According to r²SCAN, RuSr3IO9 (R-3) has a formation energy of -1.87 eV per atom.

According to rVV10, BiSb3P4Se4 (P1) (remark: without LO-TO splitting) has a highest zone-center phonon of 376 cm⁻¹.

At the r²SCAN level, K3Ca2TaO6 (C2/m) shows a field gradient Vzz (Ca) of 3.36 ×10²¹ V/m², a field gradient's asymmetry (Ca) of 0.02, a quadrupole coupling size (Ca) of 3.32 MHz, a highest NQR line (Ca) of 0.711 MHz, a field gradient Vzz (Ta) of 8.29 ×10²¹ V/m² and a field gradient's asymmetry (Ta) of 0.01.

At the r²SCAN+rVV10 level, Y4As2PTe (P2/m) shows a nearest neighbours (Y–As) of 2.83 Å, a nearest neighbours (Y–P) of 2.90 Å and a nearest neighbours (Y–Te) of 3.02 Å.

At the GGA-PBEsol level, Pt3Ti (I4/mmm) shows a density of states within about 0.2 eV of the Fermi level of 0.614 states/eV per atom, a mean Fermi velocity of 3.276 10⁵ m/s, a Drude plasma energy (mean over directions) of 4.035 eV, a Drude plasma energy (in the basal plane) of 3.528 eV, a Drude plasma energy (along c) of 4.894 eV and a resistivity times mean free path, ρλ (mean over directions) of 15.43 10⁻¹⁶ Ω m².

According to r²SCAN, a U2O2Te(1 0 3) slab (I4/mmm) (O-terminated, with U beneath) has a work function of 2.76 eV.

At the r²SCAN level, HfTaAs3O12 (R3c) shows a gap slope with pressure of 27.1 meV/GPa, a calculated gap slope with log volume of -2.48 eV, a calculated least direct gap slope with log volume of -2.11 eV and a hydrostatic bulk modulus of 91.5 GPa.

According to r²SCAN, YBO3 (R-3c) has a density of 4.13 g/cm³, an energy above competing phases of 32 meV/atom and a cohesive energy of 7.11 eV/atom.

According to r²SCAN+rVV10, SrIn2SnBr6 (R3) has an electrons per atom (filled shells, Br 4p) of 5.5 and a band centre from the valence band top (filled shells, Br 4p) of -2.30 eV.

According to HSE, MnAg3Br2F6 (C2/m) has a calculated band gap of 0.00 eV.

At the r²SCAN+U level, CrO5P (Pnma) shows an isochoric specific heat at 298 K of 0.684 J/(g K).

According to r²SCAN+rVV10 shifted to the HSE06 gap, CsPuH2Cl8 (P-1) has a refractive index at long wavelengths of 1.85, an electronic permittivity of 3.43, a refractive index at 589 nm of 1.95, a birefringence at long wavelengths of 0.066, a birefringence at 589 nm of 0.077 and an onset of direct absorption at 1 per μm of 2.69 eV.

According to r²SCAN, Y3GaSi (Cmmm) (remark: metallic, and in good metals electrons carry most of the heat) has a bulk over shear modulus of 1.53, a longitudinal sound speed of 5.23 km/s, a transverse sound speed of 3.09 km/s, a mean sound speed of 3.42 km/s, a Debye temperature of 350 K and a minimum lattice thermal conductivity of 0.75 W/(m K).

At the r²SCAN+rVV10 level, C12H30N4O4 (P-1) shows an elastic constant (C45) of -4.0 GPa, an elastic constant (C46) of -5.2 GPa and an elastic constant (C56) of 4.3 GPa.

At the r²SCAN+rVV10 level, PaK2S3 (C2/m) shows a formation energy of -1.80 eV per atom.

At the HSE level, C18H6Mg3O12 (R-3) shows a calculated least direct gap of 4.36 eV and a calculated band gap with spin-orbit coupling of 4.33 eV.